{"compound": "TiCs2Cl2Br4", "space_group": "I4/mmm, tetragonal", "method": "SevenNet-0 (machine-learned potential)", "cell volume [Å³]": 655.2, "number of atoms in the cell": 18}
{"compound": "Zn4Cd3O7", "space_group": "Imm2, orthorhombic", "method": "r2SCAN", "cell volume (28 atoms) [Å³]": 382.1, "volume per atom [Å³]": 13.65}
{"compound": "SnTi2Cd2O8", "space_group": "C2/m, monoclinic", "method": "LC-ωPBE", "cell volume [Å³]": 321.8, "number of formula units Z": 2}
{"compound": "NiTiGe", "space_group": "P-62m, hexagonal", "method": "PET-OMat-S (machine-learned potential)", "cell volume (9 atoms) [Å³]": 125.8}
{"compound": "Sn3In2NbTh3", "space_group": "Cmcm, orthorhombic", "method": "r2SCAN", "cell volume [Å³]": 963.4, "number of formula units Z": 4}
{"compound": "Zn3CdO4", "space_group": "P3m1, trigonal", "method": "HSE06", "cell volume [Å³]": 103.5, "number of formula units Z": 1, "volume per atom [Å³]": 12.94}
{"compound": "AlMo", "space_group": "Pmma, orthorhombic", "method": "optB86b-vdW", "cell volume [Å³]": 60.74, "number of atoms in the cell": 4}
{"compound": "AlCoFeGe", "space_group": "P4mm, tetragonal", "method": "r2SCAN", "cell volume [Å³]": 45.88, "number of formula units Z": 1, "volume per atom [Å³]": 11.47}
{"compound": "PuCe3K3O8", "space_group": "R-3m, rhombohedral", "method": "r2SCAN+U", "cell volume (hexagonal axes) [Å³]": 855.5, "number of formula units Z": 3}
{"compound": "CdCo2NbP3", "space_group": "Pm, monoclinic", "method": "r2SCAN+rVV10", "cell volume (70 atoms) [Å³]": 996.8, "volume per atom [Å³]": 14.24}
{"compound": "RhSn2", "space_group": "I4/mcm", "method": "r2SCAN", "cell volume (Z = 4) [Å³]": 236.4, "volume per atom [Å³]": 19.70}
{"compound": "Y3CO2", "space_group": "Immm, orthorhombic", "method": "r2SCAN", "cell volume [Å³]": 176.8, "number of atoms in the cell": 12}
{"compound": "WKO3", "space_group": "Pm-3m, cubic", "method": "r2SCAN", "cell volume (5 atoms) [Å³]": 60.38}
{"compound": "ZnS2 (zinc disulfide)", "space_group": "Pa-3, cubic", "method": "OFR2", "cell volume (12 atoms) [Å³]": 206.5, "volume per atom [Å³]": 17.21}
{"compound": "InScO3", "space_group": "R3c", "method": "PBEsol", "cell volume (hexagonal axes, Z = 6) [Å³]": 365.9}
{"compound": "PtAu3", "space_group": "C2/m", "method": "LDA", "cell volume (Z = 2) [Å³]": 129.3}
{"compound": "Ga2Ce", "space_group": "P6/mmm, hexagonal", "method": "PBEsol", "cell volume (Z = 1) [Å³]": 63.84}
{"compound": "Cu6IrSc", "space_group": "Fm-3m, cubic", "method": "r2SCAN", "cell volume (32 atoms) [Å³]": 412.8, "volume per atom [Å³]": 12.90}
{"compound": "USr6O8", "space_group": "Fm-3m, cubic", "method": "r2SCAN", "cell volume (60 atoms) [Å³]": 1079}
{"compound": "Cs2S", "space_group": "Fm-3m", "method": "r2SCAN+D3(BJ)", "cell volume [Å³]": 533.0, "number of formula units Z": 4}
{"compound": "Ba2GaSe4", "space_group": "P21/c", "method": "vdW-DF3-opt2", "cell volume [Å³]": 1688, "number of formula units Z": 8, "volume per atom [Å³]": 30.14}
{"compound": "Au4AgBa2Sb3", "space_group": "P-4m2, tetragonal", "method": "PBEsol+D3(BJ)", "cell volume [Å³]": 241.1, "number of atoms in the cell": 10, "volume per atom [Å³]": 24.11}
{"compound": "InPdPtPr", "space_group": "P63mc, hexagonal", "method": "MACE-MPA-0 (machine-learned potential)", "cell volume (8 atoms) [Å³]": 175.7, "volume per atom [Å³]": 21.97}
{"compound": "C9H17NO2", "space_group": "P-1, triclinic", "method": "r2SCAN+rVV10", "cell volume [Å³]": 457.0, "number of formula units Z": 2, "volume per atom [Å³]": 7.880}
{"compound": "SnMg2Te4", "space_group": "I-42m, tetragonal", "method": "r2SCAN", "cell volume [Å³]": 511.7, "number of formula units Z": 2}
{"compound": "GaMnNi2", "space_group": "I4/mmm, tetragonal", "method": "PBEsol", "cell volume (8 atoms) [Å³]": 92.72}
{"compound": "ZrCo4P2", "space_group": "P42/mnm", "method": "PBEsol", "cell volume (14 atoms) [Å³]": 162.2}
{"compound": "ScGaLa2O6", "space_group": "P4/mmm, tetragonal", "method": "MACE-MPA-0 (machine-learned potential)", "cell volume [Å³]": 127.4, "number of formula units Z": 1, "volume per atom [Å³]": 12.74}
{"compound": "delta′-niobium nitride", "space_group": "P63/mmc, hexagonal", "method": "LDA", "cell volume [Å³]": 40.62, "number of formula units Z": 2}
{"compound": "SnFeMnTa", "space_group": "F-43m, cubic", "method": "LDA", "cell volume (Z = 4) [Å³]": 217.3, "volume per atom [Å³]": 13.58}
{"compound": "Nb2CrSe6", "space_group": "P-1, triclinic", "method": "r2SCAN+rVV10", "cell volume [Å³]": 408.8, "number of atoms in the cell": 18}
{"compound": "VCo", "space_group": "Pm-3m, cubic", "method": "PET-OMat-S (machine-learned potential)", "cell volume [Å³]": 24.35, "number of formula units Z": 1}